Simulation summary

When tetragonal CaSeO$_{4}$ (calcium selenate) [I4$_{1}$/amd, no. 141] is calculated with r2SCAN + spin-orbit coupling, the spin splitting of the valence band is 0.00 meV, the valence-band spin-splitting constant is 0.00 eV Å, the spin-splitting energy ΔE (CB) is 0.00 meV and the linear spin-splitting coefficient of the conduction band is 0.00 eV Å.